Ca5P8 (C2/m); evGW0 from r2SCAN; least direct gap by evGW0 2.34 eV
KLiMoO4 (Cc); evGW0 from r2SCAN; least direct gap by evGW0 8.06 eV
Ga2KI2Br5 (P1, #1); evGW0 from r2SCAN; least direct gap by evGW0 5.76 eV
CrVO4-type InPO4; evGW0 from PBE; least direct gap by evGW0 6.04 eV